First-principles data

Compound & Symmetry & System & Method & Remark & Computed band gap [eV] & observed \\
\hline
orthorhombic BaYPdTe3 & Cmcm, No. 63 & - & HSE06 & - & 0.00 & - \\
triclinic C3H12NNaO8P2 & P-1, No. 2 & - & r2SCAN+rVV10 & - & 5.49 & - \\
trigonal Ra5Nb4O15 & P-3m1, No. 164 & - & DD-RSH-CAM with spin-orbit coupling & - & 5.08 & - \\
orthorhombic CsAlGeO4 & Pna2_1, No. 33 & - & HSE06 & - & 5.72 & - \\
monoclinic Li2Sc2USe6 & C2/m, No. 12 & - & HSE06 & - & 2.20 & - \\
monoclinic KH3NBr & P2_1, No. 4 & - & DD-PBE0 & - & 7.74 & - \\
InGa3N3As & P3m1 & on the lattice of InAl3N3As & HSEsol & - & 0.00 & - \\
InBPSb & P3m1 & - & HSE06 & - & 0.86 & - \\
hexagonal NaZnAsO4 & P6_3, No. 173 & - & HSE06 & - & 4.96 & - \\
marcasite LiO2 & Pnnm & - & HSE06 & - & 2.25 & - \\
monoclinic CsPrTiSe4 & P2_1/m, No. 11 & - & r2SCAN+rVV10 & 4f levels left out & 2.01 & - \\
CdPd3O4 & Pm-3n & - & r2SCAN & - & 0.00 & - \\
chalcopyrite AgGaSe2 & I-42d, No. 122 & - & HSE06 & - & 1.40 & band gap = 1.83 eV (chalcopyrite, 300 K) \\
spinel CdAl2O4 & - & +1.5% [110]/[001] shear strain & PBEsol & - & 2.69 & - \\
rhombohedral NaLi2VF6 & R3, No. 146 & - & HSE06 & - & 3.75 & - \\
monoclinic Sr2Pd2Al & C2/c, No. 15 & - & r2SCAN & - & 0.00 & - \\
rhombohedral Mn2ZnC & R-3m, No. 166 & - & HSE06 & - & 0.00 & - \\
trigonal Cs3Pb2MgBr9 & P-3m1, No. 164 & - & HSE06 & - & 3.47 & - \\
orthorhombic TaF5 & Pnma, No. 62 & - & HSE06 & - & 8.05 & - \\
inverse spinel MgFe2O4 & P4_122, No. 91 & - & HSE06 & - & 3.38 & - \\
Gd0.25La1.75CuO4 & I4/mmm & random alloy & HSE06 & - & 2.26 & - \\
K2NbBrCl6 & P1 & - & r2SCAN+rVV10 & - & 1.08 & - \\
cubic SnH6S2Cl6 & P2_13, No. 198 & - & HSE06 & - & 3.87 & - \\
HfGeO4 & I41/a & +2.4% uniaxial strain along [100], other dimensions held & HSE06 & - & 5.94 & - \\